DFT results

rhombohedral Al$_3$IrMg$_2$ [#166] | r2SCAN meta-GGA | energy above hull: 54 meV/atom | cohesive energy: 3.99 eV/atom | states at Fermi level: 0.31 per eV per atom | unenhanced Sommerfeld coefficient: 4.32 mJ/(mol K²) | density: 5.37 g/cm³ | formation energy with spin-orbit coupling: -0.433 eV/atom
antiperovskite AlCSc$_3$ | r2SCAN meta-GGA | energy above hull: 0.0 meV/atom | cohesive energy: 5.35 eV/atom | states at Fermi level: 0.09 per eV per atom | unenhanced Sommerfeld coefficient: 1.10 mJ/(mol K²) | density: 3.16 g/cm³
Ta6Nb3Ru [P21/m] | r2SCAN meta-GGA | energy above hull: 27 meV/atom | cohesive energy: 7.45 eV/atom | states at Fermi level: 1.08 per eV per atom | unenhanced Sommerfeld coefficient: 25.6 mJ/(mol K²) | density: 13.91 g/cm³ | formation energy with spin-orbit coupling: -0.125 eV/atom
Ni6Zn5Si [Immm] | r2SCAN meta-GGA | energy above hull: 0.0 meV/atom | cohesive energy: 3.65 eV/atom | states at Fermi level: 0.37 per eV per atom | unenhanced Sommerfeld coefficient: 10.3 mJ/(mol K²) | density: 8.55 g/cm³
tetragonal Al$_4$LaPd$_8$ [#139] | r2SCAN meta-GGA | energy above hull: 62 meV/atom | cohesive energy: 4.76 eV/atom | states at Fermi level: 0.44 per eV per atom | unenhanced Sommerfeld coefficient: 13.5 mJ/(mol K²) | density: 8.74 g/cm³
hexagonal AsMnZr [#189] | r2SCAN meta-GGA | energy above hull: 26 meV/atom | cohesive energy: 4.79 eV/atom | states at Fermi level: 0.50 per eV per atom | unenhanced Sommerfeld coefficient: 3.57 mJ/(mol K²) | density: 7.32 g/cm³
tetragonal FeHf$_2$Pt [#123] | r2SCAN meta-GGA | energy above hull: 86 meV/atom | cohesive energy: 6.40 eV/atom | states at Fermi level: 0.58 per eV per atom | unenhanced Sommerfeld coefficient: 5.48 mJ/(mol K²) | density: 14.8 g/cm³ | formation energy with spin-orbit coupling: -0.633 eV/atom
tetragonal AmBaFe$_2$O$_5$ [#123] | r2SCAN+U | energy above hull: 18 meV/atom | states at Fermi level: 0.06 per eV per atom | unenhanced Sommerfeld coefficient: 1.26 mJ/(mol K²) | density: 7.94 g/cm³ | formation energy with spin-orbit coupling: -2.454 eV/atom